{"compound": "Cl₅Hg₂K", "space_group": "P2₁/m", "method": "r2SCAN+rVV10", "conventional cell volume (Z = 2) [Å³]": 433.8}
{"compound": "In6N2AsPSb2", "space_group": "Cm", "method": "DFT-PBEsol", "cell volume (Z = 2) [Å³]": 596.9}
{"compound": "Y3Ir2Ge3", "space_group": "Cmcm", "method": "DFT (r2SCAN)", "conventional cell volume [Å³]": 643.8, "number of atoms in the cell": 32}
{"compound": "AgSTl", "space_group": "P4/nmm", "method": "rev-vdW-DF2", "conventional cell volume [Å³]": 140.2, "number of atoms in the cell": 6}
{"compound": "Hf3CrB7", "space_group": "Cmcm", "method": "DFT (r2SCAN)", "unit-cell volume [Å³]": 430.8, "number of formula units Z": 4}
{"compound": "TiP-type HfAs", "space_group": "P63/mmc", "method": "r2SCAN+rVV10", "cell volume (Z = 4) [Å³]": 156.6}
{"compound": "BaAg2SnSe4", "space_group": "I222", "method": "DFT-PBEsol", "unit-cell volume [Å³]": 435.0, "number of atoms in the cell": 16, "volume per atom [Å³]": 27.19}
{"compound": "CeS2Br2", "space_group": "C2/m", "method": "r2SCAN+rVV10", "volume of the unit cell (Z = 4) [Å³]": 598.6}
{"compound": "S₃Sc₄", "space_group": "R3̄m", "method": "rev-vdW-DF2", "unit-cell volume (hexagonal axes) [Å³]": 393.7, "number of formula units Z": 3}
{"compound": "LaScSiS", "space_group": "Cmcm", "method": "DFT (r2SCAN)", "unit cell volume [Å³]": 350.7, "number of formula units Z": 4}
{"compound": "GeNiO₄Rb", "space_group": "Pna2₁", "method": "PBE+U", "unit cell volume [Å³]": 474.6, "number of formula units Z": 4, "volume per atom [Å³]": 16.95}
{"compound": "Ba2Pt2Pd2P3", "space_group": "I-4m2", "method": "OFR2", "unit cell volume (Z = 2) [Å³]": 358.8}
{"compound": "CdCu₂O₄Zn", "space_group": "P4̄2m", "method": "MS-B86bl", "unit cell volume [Å³]": 96.18, "number of formula units Z": 1, "volume per atom [Å³]": 12.02}
{"compound": "GaTe", "space_group": "Cm", "method": "rVV10", "unit-cell volume (Z = 4) [Å³]": 252.5, "volume per atom [Å³]": 31.57}
{"compound": "CaS₃Sn₂", "space_group": "I4/mmm", "method": "PET-OMat-S (machine-learned potential)", "unit cell volume (Z = 2) [Å³]": 295.7}
{"compound": "CuNiRh₄Ru₆", "space_group": "P3m1", "method": "DFT (r2SCAN)", "unit cell volume (Z = 1) [Å³]": 159.3}
{"compound": "Pd₅SbZn₂", "space_group": "Fmm2", "method": "DFT (r2SCAN)", "cell volume V [Å³]": 490.2, "number of atoms in the cell": 32}
{"compound": "LiMnO₄Ti", "space_group": "C2/c", "method": "DFT-PBE", "volume of the conventional unit cell [Å³]": 299.9, "number of atoms in the cell": 28}
{"compound": "LiNbRhTl", "space_group": "F4̄3m", "method": "DFT-PBEsol", "volume of the unit cell (Z = 4) [Å³]": 252.1, "volume per atom [Å³]": 15.75}
{"compound": "GaPd₂Zr", "space_group": "Fm3̄m", "method": "DFT (r2SCAN)", "volume of the unit cell (Z = 4) [Å³]": 263.9}
{"compound": "CaCuN", "space_group": "P42/mmc", "method": "DFT (r2SCAN)", "unit-cell volume [Å³]": 91.38, "number of formula units Z": 2}
{"compound": "AgInSe2", "space_group": "Imma", "method": "DFT (r2SCAN)", "unit cell volume [Å³]": 719.2, "number of formula units Z": 8, "volume per atom [Å³]": 22.47}
{"compound": "La4H7", "space_group": "P-43m", "method": "DFT (r2SCAN)", "volume of the unit cell (11 atoms) [Å³]": 181.4}
{"compound": "Cd₃Hg₂S₄Te", "space_group": "Imm2", "method": "Stillinger-Weber (force field)", "unit cell volume [Å³]": 530.1, "number of formula units Z": 2, "volume per atom [Å³]": 26.51}